Computed values

Q: What does DFT (r2SCAN) give for cubic Laves phase TaCr₂?
A: The mean density of states in a window of roughly ±0.2 eV centred on EF is 0.856 states/eV per atom, the shear modulus (VRH average) is 84.11 GPa, the Young's modulus (Voigt–Reuss–Hill average) is 227.7 GPa, the single-crystal elastic constant C11 is 349.4 GPa, the single-crystal elastic constant C12 is 214.6 GPa and the single-crystal elastic constant C44 is 97.53 GPa.

Task: estimate the vdW-DF-cx result for the (110) facet of VRuIrGa (F4̄3m) (6.4 Å film).
Answer: mean density of states in a window of roughly ±0.2 eV centred on EF 0.600 states/eV per atom and maximum local spin moment 0.001 μ_B

Q: What does hybrid DFT (HSE06) give for PtNiCu₂ (I4̄m2)?
A: The mean density of states in a window of roughly ±0.2 eV centred on EF is 0.403 states/eV per atom.

Task: estimate the r²SCAN+D3(BJ)-ATM result for Ti₃PdAg₂ (P4/mmm).
Answer: mean density of states in a window of roughly ±0.2 eV centred on EF 0.842 states/eV per atom, degree of spin polarisation around EF 12.12 % and maximum local spin moment 0.886 μ_B